DFT results

1. LaIrSiH (space group P4/nmm): DFT (r2SCAN) mean interband ε2 from 800 to 2500 nm 8.6
2. Ti<sub>2</sub>CoAl<sub>3</sub> (space group P6<sub>3</sub>/mmc): DFT (r2SCAN) mean interband ε2 from 800 to 2500 nm 39
3. Zr<sub>2</sub>Ni<sub>12</sub>P<sub>7</sub> (space group P-6): DFT (r2SCAN) mean interband ε2 from 800 to 2500 nm 43
4. Pd14InSb (space group P4/mmm): DFT (r2SCAN) mean interband ε2 from 800 to 2500 nm 48
5. Pd<sub>6</sub>CuAs (space group I4/mmm): DFT (r2SCAN) mean interband ε2 from 800 to 2500 nm 40
6. Sr3Si5 (space group P-62m): DFT (r2SCAN) mean interband ε2 from 800 to 2500 nm 11
7. TiMoC<sub>2</sub> (space group R3m): DFT (r2SCAN) mean interband ε2 from 800 to 2500 nm 6.9
8. LaCrFeP<sub>2</sub> (space group I-4m2): DFT (r2SCAN) mean interband ε2 from 800 to 2500 nm 35